Calculated properties

## Ag2In (space group P-6m2), Sn substituting for In (site 1 of 3), 1 in 16
HSE06 results
remark: doubtful: it includes the strain energy of another functional's geometry
substitutional energy: 0.36 eV

## orthorhombic Al4 Ca1 O8 Sr1 (space group No. 44), N_O defect (site 1 of 3), 1 in 24
r²SCAN+D3(BJ) results
substitutional energy: 5.47 eV

## BaPdCl4 (space group Pbcn), Ga substituting for Pd, 1 in 4
r²SCAN+D3(BJ)-ATM results
substitutional energy: -0.56 eV

## hexagonal Al1 B4 Mg1 (space group No. 191), In_Mg defect, 1 in 4
r²SCAN+D3(BJ) results
remark: doubtful: it includes the strain energy of another functional's geometry
substitutional energy: 2.62 eV

## mitrofanovite Pt3Te4 (space group No. 166), In_Pt defect (next to 6 Te), 1 in 12
TM results
remark: doubtful: it includes the strain energy of another functional's geometry
substitutional energy: 0.93 eV

## orthorhombic Ag1 Ba2 O3 (space group No. 71), Sb_Ag defect, 1 in 5
mBEEF results
remark: doubtful: it includes the strain energy of another functional's geometry
substitutional energy: -1.81 eV

## monoclinic Al2 Ga1 In4 N7 (space group No. 8), Sn_In defect (site 1 of 4), 1 in 8
r²SCAN+rVV10 results
remark: doubtful: it includes the strain energy of another functional's geometry
substitutional energy: 0.94 eV

## tetragonal Ag1 Pd5 Si1 (space group No. 123), Au_Pd defect (12-fold site), 1 in 20
HSE06 results
substitutional energy: -0.05 eV